compound & space group & functional & volume of the conventional unit cell [Å³] & number of atoms in the cell & volume per atom [Å³] \\
\hline
BiNbTi$_{6}$ & Amm2, orthorhombic & DFT-PBEsol & 280.3 & 16 & 17.52 \\